{"compound": "TaCo", "space_group": "#62", "method": "DFT-HSE06", "volume of the unit cell (8 atoms) [Å³]": 111.9, "volume per atom [Å³]": 13.99}
{"compound": "KLiWO4", "space_group": "I-4", "method": "PET-OMat-S (machine-learned potential)", "unit cell volume (14 atoms) [Å³]": 258.7, "volume per atom [Å³]": 18.48}
{"compound": "CrFePt2", "space_group": "Pmmn", "method": "DFT-PBEsol", "remark": "doubtful", "conventional cell volume [Å³]": 106.3, "number of formula units Z": 2}
{"compound": "ordered TiPtS₃Te₀.₅Se₀.₅", "space_group": "#1", "method": "rVV10", "conventional cell volume (12 atoms) [Å³]": 250.8}
{"compound": "Ta₂Se", "space_group": "#164", "method": "optB86b-vdW", "volume of the conventional unit cell [Å³]": 118.7, "number of formula units Z": 2}
{"compound": "TlScTeO6", "space_group": "P321", "method": "DFT-r2SCAN", "conventional cell volume [Å³]": 341.8, "number of atoms in the cell": 27, "volume per atom [Å³]": 12.66}
{"compound": "Cd₂ZnSe₂S", "space_group": "#36", "method": "HSEsol", "conventional cell volume [Å³]": 594.2, "number of atoms in the cell": 24}
{"compound": "Tl₃GeTe₃", "space_group": "#148", "method": "r2SCAN+rVV10", "unit cell volume (hexagonal axes, 42 atoms) [Å³]": 1399}
{"compound": "SnSiC2", "space_group": "P63mc", "method": "MACE-MPA-0 (machine-learned potential)", "conventional cell volume [Å³]": 108.4, "number of formula units Z": 2}
{"compound": "TiMo₅", "space_group": "#2", "method": "EAM (force field)", "cell volume (Z = 1) [Å³]": 95.46}
{"compound": "beta-MgMoO₄", "method": "PET-MAD (a learned potential that was trained on r2SCAN), at its own relaxed structure and not DFT's", "cell volume [Å³]": 642.2, "number of atoms in the cell": 48}
{"compound": "ZnCd2S2Se", "space_group": "P1", "method": "DFT (LDA)", "volume of the conventional unit cell [Å³]": 237.7, "number of atoms in the cell": 12}